Computed values

BaPt₅ (#191) / r2SCAN meta-GGA / states at Fermi level with spin-orbit coupling: 0.51 per eV per atom
melilite-type Ho₂Be₂SiO₇ / r2SCAN meta-GGA / elastic constant (C11): 329 GPa / elastic constant (C12): 129 GPa / elastic constant (C13): 95.3 GPa / elastic constant (C33): 308 GPa / elastic constant (C44): 85.0 GPa / elastic constant (C66): 116 GPa